{"compound": "Ti6NiAl", "space_group": "No. 200", "method": "HSE06", "unit cell volume (Z = 1) [Å³]": 125.4, "volume per atom [Å³]": 15.67}
{"compound": "ScInNb2O8", "space_group": "No. 3", "method": "LDA", "volume of the conventional unit cell [Å³]": 136.2, "number of atoms in the cell": 12}
{"compound": "Pt6Ge2S", "space_group": "No. 189", "method": "r2SCAN", "volume of the conventional unit cell (9 atoms) [Å³]": 141.7}
{"compound": "TiCu2Al", "space_group": "No. 123", "method": "vdW-DF3-opt1", "unit cell volume (4 atoms) [Å³]": 53.99}
{"compound": "CaLaAgAl", "space_group": "F-43m", "method": "r2SCAN", "unit cell volume [Å³]": 430.2, "number of atoms in the cell": 16}
{"compound": "BiSbSeSTe", "space_group": "No. 8", "method": "PET-MAD-S 1.6+D3(BJ) (machine-learned potential)", "unit cell volume [Å³]": 286.9, "number of formula units Z": 2, "volume per atom [Å³]": 28.69}
{"compound": "RbMgMnCl6", "space_group": "C2", "method": "r²SCAN+U+rVV10", "volume of the conventional unit cell [Å³]": 504.4, "number of formula units Z": 2}
{"compound": "NiFeSe4", "space_group": "P21/c", "method": "r2SCAN", "conventional cell volume [Å³]": 205.7, "number of atoms in the cell": 12, "volume per atom [Å³]": 17.14}
{"compound": "MgAu6Sb", "space_group": "No. 123", "method": "r2SCAN", "cell volume V [Å³]": 147.8, "number of formula units Z": 1, "volume per atom [Å³]": 18.47}
{"compound": "Pb4CdS5", "space_group": "No. 79", "method": "LDA", "volume of the conventional unit cell [Å³]": 484.1, "number of formula units Z": 2}
{"compound": "TlIn15Sn16O56", "space_group": "No. 166", "method": "r2SCAN", "unit cell volume (hexagonal axes, 264 atoms) [Å³]": 3226}
{"compound": "Na2Mg5(PO4)4", "space_group": "No. 2", "method": "r2SCAN", "conventional cell volume (Z = 1) [Å³]": 302.1}
{"compound": "Zr2GeSb3", "space_group": "No. 115", "method": "r2SCAN", "conventional cell volume (6 atoms) [Å³]": 136.3, "volume per atom [Å³]": 22.71}
{"compound": "inverse Heusler Ti2CoSi", "method": "LDA", "volume of the conventional unit cell (16 atoms) [Å³]": 203.7}
{"compound": "ordered Ga0.5Al0.5As", "space_group": "No. 8", "method": "MACE-MPA-0 (machine-learned potential)", "unit cell volume (16 atoms) [Å³]": 378.2}
{"compound": "WCr2B4", "space_group": "No. 71", "method": "r2SCAN", "cell volume V (Z = 2) [Å³]": 122.1}
{"compound": "Ni3AuCu2Sb2", "space_group": "Amm2", "method": "MACE-MPA-0 (machine-learned potential)", "unit cell volume (Z = 2) [Å³]": 238.0, "volume per atom [Å³]": 14.87}
{"compound": "Cu2Sb2S5", "space_group": "C2/m", "method": "r²SCAN+D3(BJ)-ATM+SOC", "cell volume V [Å³]": 391.1, "number of atoms in the cell": 18}
{"compound": "rocksalt hafnium(III) nitride", "space_group": "No. 225", "method": "PET-OMAD-S (machine-learned potential)", "conventional cell volume (8 atoms) [Å³]": 90.95, "volume per atom [Å³]": 11.37}
{"compound": "Y3GeTe2", "space_group": "No. 15", "method": "r²SCAN+rVV10", "unit cell volume (Z = 4) [Å³]": 668.2, "volume per atom [Å³]": 27.84}
{"compound": "YbNi2H6", "space_group": "No. 12", "method": "r2SCAN", "cell volume V [Å³]": 136.4, "number of formula units Z": 2}
{"compound": "K4BeP2", "space_group": "No. 166", "method": "r²SCAN+rVV10", "unit cell volume (hexagonal axes, 21 atoms) [Å³]": 663.4}
{"compound": "AsO2", "space_group": "Pnma", "method": "HSE06+D3", "unit-cell volume [Å³]": 336.1, "number of formula units Z": 8}
{"compound": "InGaSbAs", "space_group": "No. 24", "method": "SevenNet-l3i5 (machine-learned potential)", "conventional cell volume [Å³]": 474.8, "number of formula units Z": 4, "volume per atom [Å³]": 29.68}